Ta6Mg3O11 (space group #164), (01-11) surface plane, Ta4O5 termination above Mg, from the bulk band edges by r2SCAN meta-GGA => E_vac − E_CBM 2.77 eV